ZrGeSi (space group Cmcm), spin-orbit: if heavy / r²SCAN / intrinsic (phonon-limited) resistivity along the easy transport direction at 300 K 15.16 uOhm cm / maximum-to-minimum directional resistivity ratio 3.75 / phonon contribution to the resistivity at 77 K from Ziman's formula with the r2SCAN functional and any spin-orbit coupling (SOC) correction 2.36 uOhm cm / relative increase in electron-phonon resistivity with temperature at 300 K in r²SCAN (spin-orbit correction included, if any) 0.386 % per K / τ_Drude (300 K, r2SCAN, SOC-corrected where applicable) 21.5 fs / plasma energy ħω_p calculated with r2SCAN, including any SOC shift 3.30 eV
Fe4Pd3Au (space group I4/mmm) / GGA-PBEsol / intrinsic (phonon-limited) resistivity along the easy transport direction at 300 K 3.38 uOhm cm / average phonon-limited current spin polarization 87 % / absolute value of the average spin polarisation of the phonon-limited current 87 % / max. current spin polarization P_max over all directions (e–ph scattering only) 89 %
LuCo2Si2 (space group P4/nmm) / r²SCAN / intrinsic (phonon-limited) resistivity along the easy transport direction at 300 K 40.75 uOhm cm